Computed values

- TiWNbC3 (P3m1): PBEsol+DMFT electronic specific heat coefficient C_el/T 5.352 mJ/(mol K²)
- Au₅Sn with 10 of 20 Au atoms replaced by Fe and 2 of 4 Sn atoms by Zn: r²SCAN (remark: it fails the test of stability) relative formation volume -0.738 %, heat of formation 0.0643 eV/atom, energy above the convex hull of competing phases 0.15 eV/atom
- intermetallic ZrV₂Ga₄ (I4/mmm): PBEsol+DMFT electronic specific heat coefficient C_el/T 5.460 mJ/(mol K²)
- YFe2Al2 (I4/mmm): PBEsol+DMFT electronic specific heat coefficient C_el/T 62.10 mJ/(mol K²)
- Sc5Co2Cu (I4/mcm): r²SCAN energy above hull (E_hull) 72 meV atom⁻¹, cohesive energy of the solid 4.34 eV per atom, N(E_F) 0.83 per eV per atom, bare electronic specific heat coefficient γ 15.68 mJ/(mol K²), mass density 4.61 g/cc
- ordered Nb₃Al₀.₅Ga₀.₅ (Pm3̄): PBEsol+DMFT electronic specific heat coefficient C_el/T 17.160 mJ/(mol K²)
- iron boride FeB₂ (R3̄m): PBEsol+DMFT electronic specific heat coefficient C_el/T 5.160 mJ/(mol K²)
- intermetallic NiCu₃In₂ (P3̄m1): PBEsol+DMFT electronic specific heat coefficient C_el/T 4.956 mJ/(mol K²)
- intermetallic MgPd₁₄Sn (P4/mmm): r²SCAN energy above hull (E_hull) 12 meV atom⁻¹, cohesive energy of the solid 4.15 eV per atom, N(E_F) 1.05 per eV per atom, bare electronic specific heat coefficient γ 39.8 mJ/(mol K²), mass density 11.13 g/cc, energy of formation including the spin-orbit interaction -0.254 eV per atom
- IrRh2Co2Cu3 (Fmmm): PBEsol+DMFT electronic specific heat coefficient C_el/T 83.36 mJ/(mol K²)
- Ti₃SiC (Pm3̄m): PBEsol+DMFT electronic specific heat coefficient C_el/T 12.385 mJ/(mol K²)
- intermetallic Zr₃NiRu₂Ga₃ (P6̄2m): r²SCAN energy above hull (E_hull) 35 meV atom⁻¹, cohesive energy of the solid 5.43 eV per atom, N(E_F) 0.63 per eV per atom, bare electronic specific heat coefficient γ 13.41 mJ/(mol K²), mass density 8.36 g/cc
- lanthanum yttrium telluride La₆YTe₈ (Fm3̄m): r²SCAN+rVV10 energy above hull (E_hull) 5 meV atom⁻¹, cohesive energy of the solid 5.14 eV per atom, N(E_F) 0.53 per eV per atom, bare electronic specific heat coefficient γ 18.8 mJ/(mol K²), mass density 6.08 g/cc, energy of formation including the spin-orbit interaction -1.815 eV per atom
- intermetallic Sc₄Ru₃Ir (I4/mmm): r²SCAN energy above hull (E_hull) 0.0 meV atom⁻¹, cohesive energy of the solid 5.99 eV per atom, N(E_F) 0.57 per eV per atom, bare electronic specific heat coefficient γ 10.80 mJ/(mol K²), mass density 8.59 g/cc, energy of formation including the spin-orbit interaction -0.721 eV per atom
- intermetallic ZrCrNi₄ (F4̄3m): r²SCAN energy above hull (E_hull) 13 meV atom⁻¹, cohesive energy of the solid 4.92 eV per atom, N(E_F) 0.67 per eV per atom, bare electronic specific heat coefficient γ 9.48 mJ/(mol K²), mass density 8.15 g/cc
- intermetallic SrCa₈Pd₆ (R3̄): r²SCAN energy above hull (E_hull) 65 meV atom⁻¹, cohesive energy of the solid 3.42 eV per atom, N(E_F) 0.41 per eV per atom, bare electronic specific heat coefficient γ 14.5 mJ/(mol K²), mass density 4.37 g/cc
- Cr3Ru (Cmcm): PBEsol+DMFT electronic specific heat coefficient C_el/T 16.224 mJ/(mol K²)
- NiSO4 (Cmcm): r²SCAN+U vibrational entropy at 50 K 3.6 J/(mol K), vibrational entropy at 100 K 19.2 J/(mol K), vibrational entropy at 200 K 57.6 J/(mol K), vibrational entropy at 298 K 91.8 J/(mol K), vibrational entropy at 600 K 170.4 J/(mol K), vibrational entropy at 1000 K 239.4 J/(mol K) [experiment: standard entropy = 92 J/(mol K) (298.15 K)]
- bismuth indium sulfide Bi₂In₄S₉ (P2₁/m): r²SCAN+rVV10 heat capacity C_v at 50 K 116 J/(mol K), heat capacity C_v at 100 K 222 J/(mol K), heat capacity C_v at 200 K 316 J/(mol K), heat capacity C_v at 298 K 346 J/(mol K), heat capacity C_v at 600 K 368 J/(mol K), heat capacity C_v at 1000 K 372 J/(mol K)
- calcium manganese sulfide Ca₅MnS₆ (C2/m): r²SCAN heat capacity C_v at 50 K 56 J/(mol K), heat capacity C_v at 100 K 164 J/(mol K), heat capacity C_v at 200 K 252 J/(mol K), heat capacity C_v at 298 K 276 J/(mol K), heat capacity C_v at 600 K 293 J/(mol K), heat capacity C_v at 1000 K 298 J/(mol K)
- 1T-MnSe2 (P-3m1): r²SCAN+rVV10 energy above hull (E_hull) 0.0 meV atom⁻¹, cohesive energy of the solid 3.64 eV per atom, N(E_F) 0.28 per eV per atom, bare electronic specific heat coefficient γ 1.95 mJ/(mol K²), mass density 5.66 g/cc
- intermetallic Sc₃MgAl (Cmcm): r²SCAN energy above hull (E_hull) 16 meV atom⁻¹, cohesive energy of the solid 3.71 eV per atom, N(E_F) 0.68 per eV per atom, bare electronic specific heat coefficient γ 8.05 mJ/(mol K²), mass density 2.83 g/cc
- SrNiSiN (P4/nmm): r²SCAN energy above hull (E_hull) 42 meV atom⁻¹, cohesive energy of the solid 4.88 eV per atom, N(E_F) 0.34 per eV per atom, bare electronic specific heat coefficient γ 3.20 mJ/(mol K²), mass density 5.05 g/cc
- rubidium thorium fluoride Rb₂ThF₆ (P6̄2m): r²SCAN vibrational entropy at 50 K 33.3 J/(mol K), vibrational entropy at 100 K 94.5 J/(mol K), vibrational entropy at 200 K 202.5 J/(mol K), vibrational entropy at 298 K 279.9 J/(mol K), vibrational entropy at 600 K 428.4 J/(mol K), vibrational entropy at 1000 K 541.8 J/(mol K)
- CoPtP (P4/nmm): r²SCAN energy above hull (E_hull) 50 meV atom⁻¹, cohesive energy of the solid 5.02 eV per atom, N(E_F) 0.24 per eV per atom, bare electronic specific heat coefficient γ 1.68 mJ/(mol K²), mass density 12.58 g/cc, energy of formation including the spin-orbit interaction -0.400 eV per atom
- magnesium hafnium rhodium boride Mg₂HfRh₅B₂ (P4/mbm): r²SCAN energy above hull (E_hull) 65 meV atom⁻¹, cohesive energy of the solid 5.61 eV per atom, N(E_F) 0.23 per eV per atom, bare electronic specific heat coefficient γ 5.5 mJ/(mol K²), mass density 9.33 g/cc, energy of formation including the spin-orbit interaction -0.673 eV per atom
- intermetallic WCrFeAl (F4̄3m): r²SCAN energy above hull (E_hull) 195 meV atom⁻¹, cohesive energy of the solid 4.88 eV per atom, N(E_F) 0.48 per eV per atom, bare electronic specific heat coefficient γ 4.56 mJ/(mol K²), mass density 10.16 g/cc, energy of formation including the spin-orbit interaction 0.055 eV per atom
- Sc6Mg5Sn (Cmmm): r²SCAN energy above hull (E_hull) 15 meV atom⁻¹, cohesive energy of the solid 3.18 eV per atom, N(E_F) 0.73 per eV per atom, bare electronic specific heat coefficient γ 20.8 mJ/(mol K²), mass density 3.09 g/cc, energy of formation including the spin-orbit interaction -0.182 eV per atom
- Pu₂Ti₂O₅Se₂ (I4/mmm): r²SCAN energy above hull (E_hull) 0.0 meV atom⁻¹, cohesive energy of the solid 6.17 eV per atom, N(E_F) 0.07 per eV per atom, bare electronic specific heat coefficient γ 1.8 mJ/(mol K²), mass density 7.71 g/cc, energy of formation including the spin-orbit interaction -2.960 eV per atom
- intermetallic FeIr₄ (C2/m), -1% equibiaxial strain in (001): PBEsol+DMFT electronic specific heat coefficient C_el/T 22.470 mJ/(mol K²)
- intermetallic ScMgRh₄ (F4̄3m): r²SCAN energy above hull (E_hull) 68 meV atom⁻¹, cohesive energy of the solid 5.11 eV per atom, N(E_F) 0.62 per eV per atom, bare electronic specific heat coefficient γ 8.70 mJ/(mol K²), mass density 8.33 g/cc
- Na₃LiP₂O₇ (C222₁): r²SCAN heat capacity C_v at 50 K 42 J/(mol K), heat capacity C_v at 100 K 104 J/(mol K), heat capacity C_v at 200 K 181 J/(mol K), heat capacity C_v at 298 K 225 J/(mol K), heat capacity C_v at 600 K 286 J/(mol K), heat capacity C_v at 1000 K 308 J/(mol K)